DFT results

## BaSWO₆ (P3)
r2SCAN results
cell volume V: 141.1 Å³
number of formula units Z: 1
volume per atom: 15.68 Å³

## lanthanum lutetium oxide (Pnma)
PBE results
cell volume V (Z = 4): 299.2 Å³